[MS1] Sr₂Ca₂Sb₂S [I4/mmm, tetragonal], lattice parameters set to Sr₂Ca₂Sb₂Se values: calculated E_gap = 1.1 eV
[r2SCAN+rVV10] Ba₂LaPaAs₄ [P2/m, monoclinic]: hole eff. mass (14° from [101]) = 0.27 mₑ, hole effective mass along b = 0.51 mₑ, hole eff. mass (12° from [10−1]) = 0.82 mₑ
[PBEsol] 2H-gallium antimonide: volume per atom = 29 Å3/atom
[r2SCAN+rVV10] C₁₄H₁₂CoN₈ [P-1, triclinic]: principal component of the electric field gradient at the cobalt site = -10.3 ×10²¹ V/m², EFG asymmetry parameter η at the Co site = 0.30, Co quadrupolar coupling constant C_Q (absolute value) = 105 MHz, highest NQR transition frequency for Co = 22.3 MHz